Calculated properties

We ran r2SCAN+rVV10 on C16H18Au2Cl2S2 (space group P21/c) and found that its unit cell volume (80 atoms) is 898.4 Å³. We ran PBEsol on CaGeIn4O8 (space group R3m) and found that its unit cell volume (hexagonal axes, 42 atoms) is 579.1 Å³. We ran r2SCAN+rVV10 on PrY3S6 (space group P21/m) and found that its unit cell volume (20 atoms) is 473.2 Å³ and its volume per atom is 23.66 Å³. We ran rVV10 on phosphoric acid (H3PO4) (space group P21/c) and found that its unit cell volume (32 atoms) is 314.2 Å³. When Cd3SSe2 (space group P31m) is calculated with Stillinger-Weber (force field), the unit cell volume (12 atoms) is 320.4 Å³ and the volume per atom is 26.70 Å³. We ran HSE06+D3 on Ga2Sn2S5 (space group Pna21) and found that its unit cell volume is 806.4 Å³, its number of formula units Z is 4 and its volume per atom is 22.40 Å³. When Ca3Y4O9 (space group R32) is calculated with r2SCAN+rVV10, the unit cell volume (hexagonal axes, 48 atoms) is 721.4 Å³. When Y2CoSn8 (space group P4/mmm) is calculated with PBEsol, the unit cell volume is 271.8 Å³ and the number of atoms in the cell is 11.